Calculated properties

amorphous Al88Y6.4Ni5.6
functional: r2SCAN
remark: a learned potential made the glass; this method failed its lab check
κ$_{tot}$(300 K): 13.2 W/(m K)
electronic part of the thermal conductivity (κ$_{el}$) at 300 K: 12.4 W/(m K)
phonon contribution to the thermal conductivity at 300 K: 0.78 W/(m K)

amorphous Ti60Zr40
functional: r2SCAN
remark: a learned potential made the glass; some cells are partly ordered; this method failed its lab check
κ$_{tot}$(300 K): 5.11 W/(m K)
electronic part of the thermal conductivity (κ$_{el}$) at 300 K: 4.40 W/(m K)
phonon contribution to the thermal conductivity at 300 K: 0.70 W/(m K)

amorphous Zr67Y33
functional: r2SCAN
remark: a learned potential made the glass; some cells are partly ordered; this method failed its lab check
κ$_{tot}$(300 K): 4.45 W/(m K)
electronic part of the thermal conductivity (κ$_{el}$) at 300 K: 3.91 W/(m K)
phonon contribution to the thermal conductivity at 300 K: 0.54 W/(m K)

amorphous W$_{60}$Zr$_{26}$Ta$_{14}$
functional: r2SCAN
remark: a learned potential made the glass; this method failed its lab check
κ$_{tot}$(300 K): 5.43 W/(m K)
electronic part of the thermal conductivity (κ$_{el}$) at 300 K: 4.88 W/(m K)
phonon contribution to the thermal conductivity at 300 K: 0.54 W/(m K)

amorphous Ta$_{75}$P$_{25}$ (at.%)
functional: r2SCAN
remark: a learned potential made the glass; this method failed its lab check
κ$_{tot}$(300 K): 4.41 W/(m K)
electronic part of the thermal conductivity (κ$_{el}$) at 300 K: 3.94 W/(m K)
phonon contribution to the thermal conductivity at 300 K: 0.47 W/(m K)